Simulation summary

r2SCAN+rVV10 predicts that the ZrSiSe/monolayer phosphorene contact has a work of separation without relaxation of 0.304 J/m^2, a sheet-to-surface distance of 3.407 Å, a WF of the contact of 4.896 eV and a vacuum-level shift ΔE_vac upon sheet adsorption of -0.006 eV.
r2SCAN+rVV10 predicts that the NbS2/monolayer MoSSe (S side down) contact has a work of separation without relaxation of 0.324 J/m^2, a sheet-to-surface distance of 3.19 Å, a WF of the contact of 6.30 eV and a vacuum-level shift ΔE_vac upon sheet adsorption of -1.10 eV.
r2SCAN+rVV10 predicts that the Tl (0001)/monolayer PtTe2 contact has a work of separation without relaxation of 0.579 J/m^2, a sheet-to-surface distance of 3.02 Å, a WF of the contact of 3.63 eV and a vacuum-level shift ΔE_vac upon sheet adsorption of 0.773 eV.
r2SCAN+rVV10 gives the Pd (100)/monolayer SnS contact (remark: the sheet didn't stay whole) a work of separation without relaxation of 2.61 J/m^2, a sheet-to-surface distance of 2.00 Å, a WF of the contact of 5.17 eV and a vacuum-level shift ΔE_vac upon sheet adsorption of -1.14 eV.